1. Ga2GeO4 (Ama2): DFT (r2SCAN) (remark: signs depend on the cell's orientation) EO coefficient r51 4.11 pm/V, EO coefficient r33 3.16 pm/V, EO coefficient r13 2.07 pm/V, EO coefficient r23 1.71 pm/V, EO coefficient r42 1.30 pm/V
2. GaAl3N4 (Pm): DFT (r2SCAN) (remark: signs depend on the cell's orientation) EO coefficient r42 0.15 pm/V, EO coefficient r33 -0.13 pm/V, EO coefficient r51 0.02 pm/V, EO coefficient r13 0.02 pm/V
3. BeSiSb2 (I-42d): r²SCAN and r²SCAN+rVV10 (remark: signs depend on the cell's orientation) EO coefficient r63 -1.30 pm/V, EO coefficient r41 -1.29 pm/V
4. La3CuGeS7 (P63): DFT (r2SCAN) (remark: signs depend on the cell's orientation) EO coefficient r33 -0.71 pm/V, EO coefficient r51 -0.51 pm/V, EO coefficient r13 -0.30 pm/V, EO coefficient r41 0.20 pm/V
5. ZnIn2SeS3 (P1): r²SCAN and r²SCAN+rVV10 (remark: signs depend on the cell's orientation) EO coefficient r63 -3.62 pm/V, EO coefficient r52 -3.11 pm/V, EO coefficient r41 -3.09 pm/V, EO coefficient r43 -0.46 pm/V, EO coefficient r22 -0.38 pm/V, EO coefficient r62 -0.36 pm/V
6. Mg2CdZnS4 (I-42m): DFT (r2SCAN) (remark: signs depend on the cell's orientation) EO coefficient r63 1.37 pm/V, EO coefficient r41 1.18 pm/V
7. 2H-MoSeS (P63mc): r²SCAN and r²SCAN+rVV10 (remark: signs depend on the cell's orientation) EO coefficient r33 5.17 pm/V, EO coefficient r51 0.18 pm/V, EO coefficient r13 0.12 pm/V
8. KHTeOF4 (P21): DFT (r2SCAN) (remark: signs depend on the cell's orientation) EO coefficient r52 0.17 pm/V, EO coefficient r63 -0.14 pm/V